Simulation summary

- CaFe0.5Ni0.5Si2O6 (space group C2/c, monoclinic), substitutionally disordered alloy: HSE06 theoretical band gap 3.55 eV
- Mg4NCl5 (space group C2/m, monoclinic): HSE06 theoretical band gap 4.82 eV
- ZnGaAlTeSe3 (space group P1, triclinic), start: HSE06: GW (G0W0 from HSE06) theoretical band gap 2.96 eV
- bromide sodalite Na4Al3Si3O12Br: HSE06 theoretical band gap 6.08 eV
- hafnium titanate (space group I-4m2, tetragonal): GLLB-SC theoretical band gap 4.50 eV [experiment: HfTiO4 (orthorhombic, Pbcn): optical gap = 3.42 eV (film, annealed, indirect allowed transition, XPS Hf:Ti 0.38:0.62, optical absorption)]
- AgZn5 (space group Cmmm, orthorhombic), -0.75% uniaxial strain along [010]: HSE06 theoretical band gap 0.00 eV
- Al3NbO6 (space group P63/mmc): r2SCAN theoretical band gap 2.35 eV
- scheelite hafnium germanate: r2SCAN theoretical band gap 4.92 eV
- TlBi2PuO8 (space group C2/m, monoclinic): r2SCAN theoretical band gap 0.48 eV
- Y2ZnSi (space group Amm2, orthorhombic), on the lattice of Y2ZnAl: r2SCAN+SOC theoretical band gap 0.00 eV
- SrAu2Te2 (space group P-3m1, trigonal): r2SCAN+D3(BJ) theoretical band gap 0.00 eV
- CaFe7O12 (space group Im-3, cubic), on the lattice of CaZn7O12: PBEsol theoretical band gap 0.00 eV
- CaYAu2Zn2 (space group C2/m): HSE06 theoretical band gap 0.00 eV
- Mg2In2S5 (space group P-3m1, trigonal): DD-r2SCANH with spin-orbit coupling theoretical band gap 2.74 eV
- Tl3In3SnBr8 (space group R-3m, rhombohedral): r2SCAN+rVV10 theoretical band gap 1.81 eV
- Ce2FePt3Si4 (space group P-4m2): HSE06 theoretical band gap 0.00 eV